Computed values

Sc3Te2Se (space group I4/mmm) was studied in r2SCAN+rVV10, where its cell volume equals 283.4 Å³, its number of atoms in the cell equals 12 and its volume per atom equals 23.62 Å³.
Within DFT (r2SCAN), Hf<sub>3</sub>Rh<sub>2</sub>PdAl<sub>3</sub> (space group #189) is found to have a cell volume of 152.8 Å³ and a number of formula units Z of 1.
MnCoPt4Ni8 (space group P-1) was studied in DFT (r2SCAN), where its cell volume equals 173.7 Å³ and its number of formula units Z equals 1.
Cd<sub>2</sub>Zn<sub>2</sub>Te<sub>3</sub>Se (space group #5) was studied in r2SCAN+rVV10, where its cell volume equals 473.3 Å³ and its number of atoms in the cell equals 16.
Within MACE-MPA-0 (machine-learned potential), FeTe (ferrous telluride) (space group #194) is found to have a cell volume (Z = 2) of 73.98 Å³.
CaLaSn6 (space group P4/mmm) was studied in DFT (r2SCAN), where its cell volume (8 atoms) equals 217.0 Å³.
Pr<sub>3</sub>Ni<sub>2</sub>Si<sub>7</sub> (space group #38) was studied in DFT-PBE, where its cell volume equals 441.1 Å³ and its number of atoms in the cell equals 24.
Within DFT-PBEsol, Cs<sub>2</sub>LiYI<sub>6</sub> (space group #225) is found to have a cell volume of 1637 Å³ and a number of atoms in the cell of 40.
Sr<sub>2</sub>MgBN<sub>3</sub> (space group #123) was studied in BEEF-vdW, where its cell volume equals 114.6 Å³ and its number of formula units Z equals 1.
Within DFT (r2SCAN), Ti<sub>3</sub>TaNb (space group #12) is found to have a cell volume of 352.4 Å³ and a number of atoms in the cell of 20.
Within PET-OMAD-S (machine-learned potential), TaRu<sub>2</sub>In (space group #225) is found to have a cell volume of 249.6 Å³, a number of formula units Z of 4 and a volume per atom of 15.60 Å³.
Within GFN1-xTB (tight binding), AlGa3N4 (space group Cc) is found to have a cell volume of 409.6 Å³ and a number of atoms in the cell of 32.